Calculated properties

nitronium nitrate (N₂O₅) (at 1 GPa) was studied in r2SCAN+D3(BJ) (remark: doubtful), where its hole conductivity effective mass (directional harmonic mean) equals 3.025 m_e.
C₁₈H₁₀Cl₂O₂S₂ (space group #2) (at 3 GPa) was studied in HSE06+D3(BJ) (remark: doubtful), where its hole conductivity effective mass (directional harmonic mean) equals 3.099 m_e.
Y₄Hf₃Zr₃O₁₈ (space group #8) was studied in PBEsol, where its hole conductivity effective mass (directional harmonic mean) equals 1.277 m_e.
Within rSCAN, YInSe₃ (space group #156) is found to have a hole conductivity effective mass (directional harmonic mean) of 0.558 m_e.